Compound & Symmetry & Case & Functional & Electronic specific heat coefficient C$_{el}$/T [mJ/(mol K²)] \\
\hline
La$_{3}$CoBi & R$\bar{3}$m & - & PBEsol+DMFT & 11.025 \\
TiAlN$_{2}$ & P3m1 & - & PBEsol+DMFT & 9.124 \\
Pd$_{2}$PtAu & P4/mmm & - & PBEsol+DMFT & 15.536 \\
Ni$_{5}$SnAs$_{2}$ & Immm & - & PBEsol+DMFT & 16.504 \\
D019 Fe$_{3}$Sn & P6$_{3}$/mmc & uniaxial strain ε = +0.5% along [1$\bar{1}$00] & PBEsol+DMFT & 192.08 \\
TiWV$_{2}$Ge$_{2}$ & P4mm & - & PBEsol+DMFT & 8.814 \\
Ni$_{5}$GeAs$_{2}$ & Immm & (001) surface plane, thickness t = 11.2 Å & PBEsol+DMFT & 10.016 \\
Ta2CrFe & Fm-3m & - & PBEsol+DMFT & 5.532 \\
ordered Ta$_{0.5}$Nb$_{0.5}$Co$_{2}$Ga & P4/mmm & - & PBEsol+DMFT & 24.024 \\
Pd4Al & I4/m & on the lattice of Ni4Al & PBEsol+DMFT & 2.895 \\
Sc$_{2}$NiGa & P4/mmm & - & PBEsol+DMFT & 6.072 \\
SrNiZnAl$_{2}$ & I4mm & constrained to the SrPtZnAl$_{2}$ lattice & PBEsol+DMFT & 7.825 \\
D022 VPt3 & I4/mmm & +2.4% biaxial strain in the (001) plane & PBEsol+DMFT & 13.800 \\
Y$_{6}$CoSb$_{2}$ & P$\bar{6}$2m & - & PBEsol+DMFT & 31.383 \\
YMnPdP$_{2}$ & I$\bar{4}$m2 & constrained to the YMnNiP$_{2}$ lattice & PBEsol+DMFT & 11.395 \\
HfMo$_{2}$Ti$_{2}$S$_{5}$Se$_{5}$ & Cm & - & PBEsol+DMFT & 28.88 \\